| formula | space group | method | result |
|---|---|---|---|
| orthorhombic Pd$_{5}$Co$_{3}$Ti | Imm2, no. 44 | SevenNet-l3i5 (machine-learned potential) | cell volume 252.2 Å³; number of atoms in the cell 18 |
| orthorhombic Ga$_{2}$Rh$_{5}$P | Pbam, no. 55 | DFT (r2SCAN) | cell volume (16 atoms) 216.6 Å³ |
| monoclinic NiCoPd$_{2}$Ge$_{2}$Si$_{2}$ | Pm, no. 6 | MACE-MPA-0 (machine-learned potential) | cell volume 112.9 Å³; number of formula units Z 1 |
| monoclinic Re$_{2}$Mo$_{2}$S$_{5}$Se$_{3}$ | Pm, no. 6 | PBE+D3(BJ) | cell volume 214.6 Å³; number of formula units Z 1; volume per atom 17.88 Å³ |
| Pb7Si | P3m1 | PET-MAD-S 1.6 (machine-learned potential) | cell volume (8 atoms) 308.0 Å³; volume per atom 38.50 Å³ |
| hexagonal TiZrNSe | P$\bar{6}$m2, no. 187 | LAK | cell volume 120.5 Å³; number of atoms in the cell 8; volume per atom 15.07 Å³ |
| tetragonal Zn$_{6}$NbZr | P4/mmm, no. 123 | TPSS | cell volume 123.1 Å³; number of formula units Z 1 |
| hexagonal CuBaP | P6$_{3}$/mmc, no. 194 | hybrid DFT (HSE06) | cell volume 141.3 Å³; number of formula units Z 2; volume per atom 23.55 Å³ |
| V5Cr4Mn | P4/mmm | DFT (r2SCAN) | cell volume 127.4 Å³; number of formula units Z 1 |
| monoclinic Mg$_{4}$GeS$_{2}$O$_{3}$ | Cm, no. 8 | DFT (r2SCAN) | cell volume (Z = 2) 303.8 Å³ |
| Hg4ZnS5 | R3m | DFT (r2SCAN) | cell volume (hexagonal axes) 740.0 Å³; number of formula units Z 3 |
| SrCaP4 | C2 | DFT (r2SCAN) | cell volume (12 atoms) 269.5 Å³ |
| vacancy-ordered double perovskite cesium hexachlorotungstate(IV) | Fm$\bar{3}$m, no. 225 | PET-OMat-S (machine-learned potential) | cell volume 1191 Å³; number of atoms in the cell 36; volume per atom 33.09 Å³ |
| trigonal Zr$_{3}$CN$_{2}$ | P$\bar{3}$m1, no. 164 | PET-OMAD-S (machine-learned potential) | cell volume (6 atoms) 72.64 Å³ |
| trigonal SnGeSi | P3m1, no. 156 | GFN1-xTB (tight binding) | cell volume (6 atoms) 157.2 Å³; volume per atom 26.20 Å³ |
| cubic InAl$_{3}$Sb$_{4}$ | Pm$\bar{3}$m, no. 221 | PET-OMat-S (machine-learned potential) | cell volume (8 atoms) 201.7 Å³ |
| monoclinic Si$_{2}$Se$_{2}$SO | C2, no. 5 | DFT (r2SCAN) | cell volume (Z = 2) 270.8 Å³ |
| monoclinic VTi$_{2}$HfN$_{4}$ | Cm, no. 8 | DFT (PBEsol) | cell volume (16 atoms) 154.3 Å³ |
| zincospiroffite (Zn$_{2}$Te$_{3}$O$_{8}$) | - | DFT (r2SCAN) | cell volume 767.5 Å³; number of formula units Z 4; volume per atom 14.76 Å³ |
| orthorhombic scandium niobate | Cmmm, no. 65 | SevenNet-l3i5 (machine-learned potential) | cell volume (12 atoms) 147.7 Å³; volume per atom 12.31 Å³ |
| rhombohedral TaW$_{3}$ | R$\bar{3}$m, no. 166 | HISS | cell volume (hexagonal axes, Z = 3) 193.6 Å³ |
| trigonal In$_{4}$As$_{3}$Sb | P3m1, no. 156 | GFN1-xTB (tight binding) | cell volume (8 atoms) 237.2 Å³; volume per atom 29.65 Å³ |
| orthorhombic VTiO$_{4}$ | Cmmm, no. 65 | DFT (PBEsol) | cell volume (12 atoms) 120.1 Å³ |
| rhombohedral MgCd$_{3}$Se$_{4}$ | R3m, no. 160 | DFT (r2SCAN) | cell volume (hexagonal axes) 676.8 Å³; number of atoms in the cell 24; volume per atom 28.20 Å³ |
| trigonal ZnMg$_{3}$O$_{4}$ | P3m1, no. 156 | rigid-ion Morse (force field) | cell volume 95.93 Å³; number of formula units Z 1 |
| hexagonal Al$_{2}$Na$_{3}$H$_{6}$F$_{3}$ | P6$_{3}$/m, no. 176 | r2SCAN+rVV10 | cell volume (28 atoms) 466.5 Å³; volume per atom 16.66 Å³ |
| orthorhombic NiSc$_{2}$Mg$_{2}$ | Fmmm, no. 69 | DFT (r2SCAN) | cell volume 402.7 Å³; number of atoms in the cell 20 |
| monoclinic Al$_{3}$BiO$_{6}$ | C2/m, no. 12 | r2SCAN+rVV10 | cell volume (Z = 12) 1398 Å³ |
| Cs2LiScCl6 | Fm-3m | DFT (PBEsol) | cell volume (40 atoms) 1044 Å³; volume per atom 26.11 Å³ |
| ThFeB4 | Cmmm | DFT (PBEsol) | cell volume (Z = 4) 243.7 Å³; volume per atom 10.16 Å³ |
| tetragonal AlGa$_{2}$Mo | I4/mmm, no. 139 | DFT (r2SCAN) | cell volume (8 atoms) 118.3 Å³ |
| β-tin silicon | I4$_{1}$/amd, no. 141 | PET-OMat-S (machine-learned potential) | cell volume 61.23 Å³; number of atoms in the cell 4 |